Calculated properties

1. monoclinic Bi14O36Se5 (C2), H interstitial, in equilibrium with the phases into which the crystal would decompose: r²SCAN with HSE06 band edges formation energy with the Fermi level at midgap 0.77 eV
2. CaSnGe (P3m1): DFT (r2SCAN) cell volume per atom 26.8 Å^3/atom
3. Sr4P3 (I-43d): r²SCAN+rVV10 real part of the relative permittivity at 633 nm 5.0, imaginary permittivity ε″ at 633 nm 0.26
4. trigonal AlAsSiS (P3m1), +1% biaxial strain in the (0001) plane: HSE06+D3 ε_zz (z normal to the (0001) plane) -0.840 %
5. monoclinic Al3V4Ti2C3 (C2/c): DFT (r2SCAN) free-carrier plasma energy without interband screening 2.80 eV, minimum Drude plasma frequency over polarization directions 1.86 eV, first (lowest) plasmon energy 18.09 eV, opaque-surface solar absorptance α_sol 48 %, daylight transmittance of a 10 nm film 25 %, hyperbolic bandwidth 0.00 eV
6. triclinic C18H30N4O8S2 (P-1): hybrid DFT (HSE06) calculated E_g^dir 4.33 eV, calculated band gap including spin-orbit coupling 4.25 eV
7. triclinic C8H34Al2N6O16P4 (P-1): r²SCAN+rVV10 calculated energy gap 5.89 eV
8. MgPd6As2 (C2/m): DFT (r2SCAN) density of states at the Fermi energy 0.34 per eV per atom
9. trigonal TiCr2Ag2Se6 (P-31m), neutral Se monovacancy, Se-rich: DFT (r2SCAN) unrelaxed formation energy E_f 2.78 eV
10. rhombohedral PuAgLi2Cl6 (R3): r²SCAN+U E_above_hull 34 meV/atom, ρ 4.12 g/cm³
11. Zn2P2S7 (C2), at 300 K: DFT (r2SCAN) lattice thermal conductivity along the a axis within a single 100 nm grain 3.0 W/mK, κ_L along b in a single 100 nm grain 2.0 W/mK, lattice thermal conductivity κ_L of an individual 100 nm crystallite along the c axis 2.4 W/mK
12. Rb2TeBr4F2 (C2/m): r²SCAN+rVV10 average Bader charge of Rb 0.87 e, average Bader charge of Te 1.94 e, average Bader charge of Br -0.54 e, average Bader charge of F -0.76 e
13. monoclinic CaSr5Se6 (C2/m): r²SCAN+rVV10 shifted to the HSE06 gap RI (long-wavelength limit) 2.18, ε_∞ 4.77, optical constant n at 589 nm 2.29, birefringence in the long-wavelength limit 0.000, Δn(589 nm) 0.000, Abbe value 15
14. Tl4TeSe5 (I4/m): r²SCAN+rVV10 DOS at the Fermi level (SOC included) 0.53 per eV per atom
15. orthorhombic MgSr2As2 (Cmc21): r²SCAN+rVV10 As 4s orbital occupancy per atom 1.8, centroid of the occupied As 4s PDOS (E_VBM = 0) -9.52 eV, As 4p orbital occupancy per atom 5.0, centroid of the occupied As 4p PDOS (E_VBM = 0) -1.37 eV
16. Au3Pd2In (P-6m2): DFT (r2SCAN) DOS near E_F (about ±0.2 eV) 0.361 states/eV per atom